Calculated properties

r²SCAN run on AgReO4 (space group I41/a) finished: energy above hull = 0.0 meV/atom, cohesive energy = 5.04 eV/atom, density = 7.13 g/cm³, formation energy with spin-orbit coupling = -1.401 eV/atom; vs measured: density = 7.05 g/cm³ (298 K), formation enthalpy = -176 kcal/mol, or -1.27 eV/atom (298 K)
r2SCAN+rVV10 run on C8H12N6O7 (space group P21) finished: energy above hull = 349 meV/atom, cohesive energy = 4.54 eV/atom, density = 1.66 g/cm³
r2SCAN+rVV10 run on Ca4AsS2Br (space group I4/mmm) finished: energy above hull = 42 meV/atom, cohesive energy = 4.55 eV/atom, density = 3.18 g/cm³
r²SCAN run on Cs2Pb(SO4)2 (space group R-3m) finished: energy above hull = 11 meV/atom, cohesive energy = 4.35 eV/atom, density = 5.05 g/cm³, formation energy with spin-orbit coupling = -1.793 eV/atom
r2SCAN+U run on V3O5F (space group Amm2) finished: energy above hull = 6 meV/atom, density = 4.54 g/cm³
r2SCAN+rVV10 run on PbS2O3 (space group Pbca) finished: energy above hull = 81 meV/atom, cohesive energy = 4.17 eV/atom, density = 5.39 g/cm³, formation energy with spin-orbit coupling = -1.150 eV/atom; vs measured: density = 5.18 g/cm³ (298 K), formation enthalpy = -150.1 kcal/mol (298 K)
r²SCAN run on γ-LiIO3 finished: energy above hull = 0.0 meV/atom, cohesive energy = 3.27 eV/atom, density = 4.24 g/cm³, formation energy with spin-orbit coupling = -0.985 eV/atom; vs measured: LiIO3 (P63): formation enthalpy = -120.31 kcal/mol, or -1.0434 eV/atom (298 K); LiIO3 (point group 6, P63): density = 4.5 g/cm³
r²SCAN run on Sc3Ag3Sb4 (space group I-43d) finished: energy above hull = 221 meV/atom, cohesive energy = 3.54 eV/atom, density = 6.96 g/cm³, formation energy with spin-orbit coupling = -0.451 eV/atom
r2SCAN+rVV10 run on La2S3 (space group P21/m) finished: energy above hull = 53 meV/atom, cohesive energy = 6.02 eV/atom, density = 4.59 g/cm³; vs measured: La2S3 (cubic, I-43d): density = 4.9 g/cm³ (298 K); La2S3 (phase not stated): cohesive energy = 6.04 eV per atom (heats of formation)
r2SCAN+rVV10 run on Na2LaInI6 (space group R3) finished: energy above hull = 58 meV/atom, cohesive energy = 3.13 eV/atom, density = 4.25 g/cm³, formation energy with spin-orbit coupling = -1.328 eV/atom
r2SCAN+rVV10 run on C20H14N2O2 (space group P-1) finished: energy above hull = 206 meV/atom, cohesive energy = 5.40 eV/atom, density = 1.49 g/cm³
r²SCAN run on RbLiThO3 (space group Cmcm) finished: energy above hull = 44 meV/atom, cohesive energy = 5.67 eV/atom, density = 5.93 g/cm³, formation energy with spin-orbit coupling = -2.874 eV/atom
r²SCAN run on K3Er2TmO6 (space group C2/m) (remark: 4f levels left out) finished: energy above hull = 0.0 meV/atom, density = 6.41 g/cm³
r²SCAN run on Ag3RuO4 (space group P-1) finished: energy above hull = 23 meV/atom, cohesive energy = 3.82 eV/atom, density = 7.66 g/cm³
r2SCAN+rVV10 run on Y2Te3 (space group Fddd) finished: energy above hull = 0.0 meV/atom, cohesive energy = 4.92 eV/atom, density = 5.38 g/cm³, formation energy with spin-orbit coupling = -1.676 eV/atom
r²SCAN run on LiCaAs (space group Pnma) finished: energy above hull = 0.0 meV/atom, cohesive energy = 3.41 eV/atom, density = 3.30 g/cm³
r2SCAN+U run on KVMoF6 (space group P312) finished: energy above hull = 45 meV/atom, density = 3.33 g/cm³
r2SCAN+rVV10 run on Rb2N2Te (space group C2/c) finished: energy above hull = 0.0 meV/atom, cohesive energy = 3.52 eV/atom, density = 3.52 g/cm³, formation energy with spin-orbit coupling = -0.764 eV/atom
r²SCAN run on Ca3V2O8 (space group R-3m) finished: energy above hull = 2 meV/atom, cohesive energy = 6.02 eV/atom, density = 3.51 g/cm³; vs measured: Ca3V2O8 (II, trigonal, R3c): density = 3.172 g/cm³
r²SCAN run on Ba2As2TeO9 (space group P-1) finished: energy above hull = 0.0 meV/atom, cohesive energy = 4.72 eV/atom, density = 4.99 g/cm³, formation energy with spin-orbit coupling = -2.023 eV/atom
r2SCAN+U run on MnP2O7 (space group P21/c) finished: energy above hull = 14 meV/atom, density = 3.21 g/cm³
r2SCAN+rVV10 run on ScInSe2 (space group R-3m) finished: energy above hull = 36 meV/atom, cohesive energy = 4.43 eV/atom, density = 5.27 g/cm³
r2SCAN+rVV10 run on CsLaIn2Br6 (space group R3) finished: energy above hull = 86 meV/atom, cohesive energy = 3.48 eV/atom, density = 4.17 g/cm³
r2SCAN+rVV10 run on LiTlThS3 (space group Cmcm) finished: energy above hull = 45 meV/atom, cohesive energy = 4.87 eV/atom, density = 5.95 g/cm³, formation energy with spin-orbit coupling = -1.583 eV/atom
r2SCAN+rVV10 run on C20H44Li2N4 (space group P-1) finished: energy above hull = 102 meV/atom, cohesive energy = 4.16 eV/atom, density = 1.11 g/cm³
r2SCAN+rVV10 run on SrLaCuTe3 (space group P21/m) finished: energy above hull = 62 meV/atom, cohesive energy = 4.41 eV/atom, density = 5.67 g/cm³, formation energy with spin-orbit coupling = -1.432 eV/atom
r2SCAN+rVV10 run on ordered BaTe0.5S0.5 (space group P4/mmm) finished: energy above hull = 93 meV/atom, cohesive energy = 4.70 eV/atom, density = 4.71 g/cm³, formation energy with spin-orbit coupling = -2.185 eV/atom
r²SCAN run on Sr3Zr2O7 (space group I4/mmm) finished: energy above hull = 37 meV/atom, cohesive energy = 6.51 eV/atom, density = 5.16 g/cm³
r2SCAN+rVV10 run on CsK2In3Cl6 (space group C2/m) finished: energy above hull = 97 meV/atom, cohesive energy = 3.14 eV/atom, density = 3.28 g/cm³
r²SCAN run on BaHf4(PO4)6 (space group R-3) finished: energy above hull = 0.0 meV/atom, cohesive energy = 6.38 eV/atom, density = 4.58 g/cm³, formation energy with spin-orbit coupling = -3.063 eV/atom
r2SCAN+rVV10 run on Tl3Pr2TmTe6 (space group C2/m) (remark: 4f levels left out) finished: energy above hull = 5 meV/atom, density = 7.17 g/cm³, formation energy with spin-orbit coupling = -1.196 eV/atom
r2SCAN+U run on Li4CoGeO6 (space group C2) finished: energy above hull = 0.0 meV/atom, density = 4.31 g/cm³